First-principles data

[DFT-r2SCAN] Ni₂NbSn [Fm-3m, No. 225]: cell volume V = 232.5 Å³, number of formula units Z = 4, volume per atom = 14.53 Å³
[DFT-r2SCAN] WP [Fm-3m]: cell volume V = 120.7 Å³, number of atoms in the cell = 8
[DFT-PBEsol] hcp Y [P6₃/mmc, No. 194]: cell volume V (2 atoms) = 62.72 Å³, volume per atom = 31.36 Å³
[DFT-PBEsol] antiperovskite Ni₃ZnC: cell volume V (5 atoms) = 51.45 Å³
[HSE06+D3(BJ)] Bi₂Se₂Te [R3m, No. 160]: cell volume V (hexagonal axes) = 431.4 Å³, number of atoms in the cell = 15, volume per atom = 28.76 Å³
[DFT-r2SCAN] CaUF₆ [Pmma, No. 51]: cell volume V = 198.2 Å³, number of atoms in the cell = 16, volume per atom = 12.39 Å³
[DFT-r2SCAN] Rb₂PbO₃ [Cmcm, No. 63]: cell volume V (Z = 4) = 490.3 Å³, volume per atom = 20.43 Å³
[DFT-HSE06] Mo₂RuNi [I4/mmm, No. 139]: cell volume V (8 atoms) = 108.2 Å³
[DFT-r2SCAN] V₄GaGeC₂ [P-6m2, No. 187]: cell volume V (8 atoms) = 94.00 Å³
[DFT-r2SCAN] MgBaSi [P4/nmm, No. 129]: cell volume V = 185.1 Å³, number of atoms in the cell = 6, volume per atom = 30.85 Å³
[PBE+U] Eu2CuHg8 [P4/mmm]: cell volume V = 293.4 Å³, number of atoms in the cell = 11, volume per atom = 26.67 Å³
[DFT-r2SCAN] CuHg₂GaSe₄ [Fmm2, No. 42]: cell volume V (Z = 4) = 817.0 Å³, volume per atom = 25.53 Å³
[r2SCAN+rVV10] rock salt MgS: cell volume V (8 atoms) = 139.8 Å³, volume per atom = 17.47 Å³
[DFT-PBEsol] BaNa₂La [P4/mmm, No. 123]: cell volume V (4 atoms) = 159.4 Å³
[HSE12s] Ni₃Co [P6₃/mmc, No. 194] (remark: doubtful: the cell isn't fully relaxed): cell volume V = 101.7 Å³, number of formula units Z = 2
[B3LYP] AlB2-type CrB₂: cell volume V = 24.36 Å³, number of atoms in the cell = 3